Computed values

TlInS₂ (thallium indium disulfide) (#15)
functional: r²SCAN
total spin moment per formula unit: 0.00 μB

K7La5H2O10 (C2/m)
functional: HSEsol
total spin moment per formula unit: 0.00 μB

MnPaPu₂O₈ (#35)
functional: r2SCAN+U
total spin moment per formula unit: 12.0 μB

Bi2Mg4O9 (P-3c1)
functional: HSE
total spin moment per formula unit: 0.00 μB